Simulation summary

compound; space group; case; functional; remark; result
orthorhombic Sr3ScP3; Pnma; for T = 600 K; r²SCAN+rVV10; -; "lattice heat conductivity 1.2 W/m·K; isotopically pure κ_ph 1.2 W/m·K; lattice thermal conductivity of a polycrystal with 100 nm grains 1.0 W/m·K; thermal diffusivity due to phonons 0.82 mm²/s; isochoric heat capacity Cv 1.47 MJ/(m³ K); heat-capacity-weighted anharmonic phonon linewidth as a percentage of frequency 3.5"
AgZnPS4; Pna21; F on S's site, site 4a at 0.17 0.95 0.85; r²SCAN with HSE06 band edges; -; "transition level (+1/-1) above E_v 1.87 eV; transition level (+1/-1) below E_c 1.52 eV"
monoclinic tantalum diselenide (TaSe2); C2/m; -; r²SCAN + spin-orbit coupling; -; "valence-band spin-splitting energy 0.00 meV; VB spin-splitting coefficient α 0.00 eV Å; conduction-electron spin splitting 0.00 meV; SOC-induced spin-splitting parameter α (conduction band) 0.00 eV Å"
rhombohedral Zn3InAlO6; R3m; -; r²SCAN; signs depend on the cell's orientation; "second-order nonlinear coefficient d33 -2.51 pm/V; second-order nonlinear coefficient d31 -0.15 pm/V; second-order nonlinear coefficient d22 -0.06 pm/V"
AuAlS2; P42/m; (101) surface, 8.3 Å film; WC; doubtful: it includes the strain energy of another functional's geometry; surface formation energy 0.45 J/m2
rhombohedral ZrTi2Ni9; R-3m; (0001) face, thickness t = 18.7 Å; r²SCAN; -; surface formation energy 2.47 J/m2
orthorhombic Hf3CSb; Cmcm; -; r²SCAN; -; "wavelength of the reflectance dip 390 nm; reflectance at the dip 38 %"
Bi2Ti4O11; C2/c; holes; HSE06 + spin-orbit coupling; -; "thermopower at 900 K for a doping level of 1e+18 cm⁻³ 747 μV/K; thermopower at 900 K for a doping level of 1e+19 cm⁻³ 548 μV/K; thermopower at 900 K for a doping level of 1e+20 cm⁻³ 350 μV/K; thermopower at 900 K for a doping level of 1e+21 cm⁻³ 158 μV/K"
monoclinic GeIrS3; P2_1/m; (001) face, S termination above S and Ge; r²SCAN+rVV10; -; work function φ 5.67 eV
orthorhombic Zr4PdAg; Cmmm; -; rMS-RPBEl; -; heat of formation -0.32 eV per atom
CoNiPt2; Cmmm; -; r²SCAN; -; "ρλ along the worst axis 9.90 ×10⁻¹⁶ Ω m²; spin polarization of the current 39 %"
BaCdAs2O7; P-1; -; r²SCAN; -; "avg. on-site spring constant k of Ba 93 N/m; avg. on-site spring constant k of Cd 131 N/m; avg. on-site spring constant k of As 770 N/m; avg. on-site spring constant k of O 254 N/m"